{"compound": "In₃AsS₂", "space_group": "#71", "method": "r2SCANh", "conventional cell volume (Z = 2) [Å³]": 268.2}
{"compound": "MnRhCoAl", "space_group": "#215", "method": "GGA-PBEsol", "conventional cell volume [Å³]": 197.5, "number of atoms in the cell": 16, "volume per atom [Å³]": 12.34}
{"compound": "CsZnH₃", "space_group": "#194", "method": "r²SCAN", "conventional cell volume (Z = 2) [Å³]": 193.9, "volume per atom [Å³]": 19.39}
{"compound": "B2 lithium auride", "method": "GGA-PBEsol", "remark": "doubtful", "conventional cell volume (Z = 1) [Å³]": 29.39}
{"compound": "In₄GaAl₂As₇", "space_group": "#160", "method": "GGA-PBE", "conventional cell volume (hexagonal axes, Z = 3) [Å³]": 1133}
{"compound": "YCoAl2", "space_group": "Cmcm", "method": "PET-OMat-S (machine-learned potential)", "conventional cell volume (16 atoms) [Å³]": 283.6}
{"compound": "HfTaSnSe₆", "space_group": "#156", "method": "vdW-DF-cx", "conventional cell volume (9 atoms) [Å³]": 213.9, "volume per atom [Å³]": 23.76}
{"compound": "CsGaSe₂", "space_group": "#15", "method": "GGA-PBEsol", "conventional cell volume (Z = 4) [Å³]": 532.3}
{"compound": "Hf₂NbMo₃", "space_group": "#166", "method": "OFR2", "conventional cell volume (hexagonal axes, Z = 3) [Å³]": 324.7, "volume per atom [Å³]": 18.04}
{"compound": "wurtzite SiGe", "space_group": "#186", "method": "GGA-PBE", "conventional cell volume [Å³]": 87.54, "number of formula units Z": 2}
{"compound": "Rh4GeO8", "space_group": "F-43m", "method": "HSE", "conventional cell volume [Å³]": 601.1, "number of formula units Z": 4}
{"compound": "(H₃O)Cd(HCl)Cl₂F", "space_group": "#12", "method": "r2SCAN+rVV10", "conventional cell volume (40 atoms) [Å³]": 612.4}
{"compound": "TiTaAlC", "space_group": "#187", "method": "GGA-PBEsol", "conventional cell volume [Å³]": 110.7, "number of atoms in the cell": 8}
{"compound": "ZnGa₂GeN₄", "space_group": "#31", "method": "r²SCAN", "conventional cell volume (Z = 2) [Å³]": 181.8, "volume per atom [Å³]": 11.36}
{"compound": "PbGe₂Se₂Te", "space_group": "#156", "method": "r²SCAN", "conventional cell volume (6 atoms) [Å³]": 162.7}
{"compound": "rubidium fluoroborate", "space_group": "#125", "method": "r²SCAN", "conventional cell volume (12 atoms) [Å³]": 185.3, "volume per atom [Å³]": 15.44}
{"compound": "Nb₂AlN", "space_group": "#194", "method": "r²SCAN", "conventional cell volume [Å³]": 111.5, "number of formula units Z": 2}
{"compound": "CrCo₂Ir₂ZnGa₂", "space_group": "#99", "method": "MACE-MPA-0 (machine-learned potential)", "conventional cell volume [Å³]": 103.9, "number of formula units Z": 1, "volume per atom [Å³]": 12.99}
{"compound": "GdRh₅", "space_group": "#191", "method": "r²SCAN", "conventional cell volume [Å³]": 100.4, "number of formula units Z": 1, "volume per atom [Å³]": 16.73}
{"compound": "Cs₂HgSn", "space_group": "#152", "method": "r²SCAN", "conventional cell volume (12 atoms) [Å³]": 623.5}
{"compound": "calcium monouranate", "space_group": "#227", "method": "r²SCAN", "conventional cell volume [Å³]": 1215, "number of formula units Z": 16, "volume per atom [Å³]": 12.66}
{"compound": "Al₅P₃As₂", "space_group": "#5", "method": "MACE-MPA-0 (machine-learned potential)", "conventional cell volume [Å³]": 433.5, "number of formula units Z": 2, "volume per atom [Å³]": 21.67}
{"compound": "NaUCl6", "space_group": "P-31c", "method": "r2SCAN+rVV10", "conventional cell volume (Z = 2) [Å³]": 462.9}
{"compound": "LaMn₂AlGaC", "space_group": "#99", "method": "r²SCAN", "conventional cell volume [Å³]": 97.40, "number of atoms in the cell": 6}